Calculated properties

DFT-PBE run on orthorhombic ScNiB4 in Cmmm, No. 65 finished: net magnetic moment = 0.00 μB/formula unit
DFT (LDA) run on trigonal MnPtS2 in P-3m1, No. 164 (remark: not the ground state) finished: net magnetic moment = 0.00 μB/formula unit
DFT-PBEsol run on hexagonal Fe2Si in P63/mmc, No. 194 (remark: another spin order may be lower) finished: net magnetic moment = 3.09 μB/formula unit
DFT (LDA) run on tetragonal Pd9Ni2Au in P4/mmm, No. 123 (remark: another spin order may be lower) finished: net magnetic moment = 3.03 μB/formula unit
DFT (r2SCAN) run on tetragonal Ir3RhCo4Al8 in P4/mmm, No. 123 (remark: doubtful; another spin order may be lower) finished: net magnetic moment = 0.95 μB/formula unit
DFT-PBEsol run on monoclinic HfTaV2O8 in C2/m, No. 12 (remark: another spin order may be lower) finished: net magnetic moment = 3.0 μB/formula unit
DFT (r2SCAN) run on rhombohedral AcPaO4 in R-3m, No. 166 finished: net magnetic moment = 0.00 μB/formula unit
DFT (r2SCAN) run on tetragonal Sc2TiN3 in I4/mmm, No. 139 finished: net magnetic moment = 0.00 μB/formula unit
DFT-PBEsol run on Ba2FeTaO6 in P4/mmm (remark: not the ground state) finished: net magnetic moment = 3.92 μB/formula unit
vdW-DF-cx run on tetragonal CaSnS2 in I41/amd, No. 141 finished: net magnetic moment = 0.00 μB/formula unit
r2SCAN+rVV10 run on monoclinic SbP in P2/m, No. 10 finished: net magnetic moment = 0.00 μB/formula unit
DFT (r2SCAN) run on hexagonal CsBaTa2S6 in P-6, No. 174 finished: net magnetic moment = 0.00 μB/formula unit